Calculated properties

[MACE-MPA-0 (machine-learned potential)] Zn2Pt (Fm-3m, cubic): cell volume V = 212.1 Å³, number of formula units Z = 4
[EAM (force field)] AuAg2Zr (I4/mmm, tetragonal) (remark: doubtful: it relaxed to a cell whose proportions differ from the given one's by over 8%): conventional cell volume (8 atoms) = 148.9 Å³
[HSE06] Cu2InNi (I-4m2, tetragonal): volume of the unit cell (8 atoms) = 109.1 Å³, volume per atom = 13.64 Å³
[HSE06] NaSe (P-1, triclinic): volume of the unit cell (4 atoms) = 112.9 Å³, volume per atom = 28.23 Å³
[HSE06] Cd5MgS2Te4 (P3m1, trigonal): unit cell volume = 378.2 Å³, number of formula units Z = 1
[PBEsol] TaAsO (C2/m, monoclinic): cell volume (24 atoms) = 481.7 Å³, volume per atom = 20.07 Å³
[PBE] GeFe2O4 (I-42m, tetragonal) (remark: not the ground state): volume of the conventional unit cell (14 atoms) = 186.7 Å³, volume per atom = 13.34 Å³
[r²SCAN] InNiCoMg (F-43m, cubic) (remark: doubtful): cell volume V = 233.7 Å³, number of atoms in the cell = 16, volume per atom = 14.61 Å³